Simulation summary

[r2SCAN, at 300 K with vibrations] CrAs (space group #62): unit-cell volume (8 atoms) = 135.1 Å³
[rev-vdW-DF2] ZrOTe (space group Cmc21): unit-cell volume = 236.0 Å³, number of formula units Z = 4, volume per atom = 19.66 Å³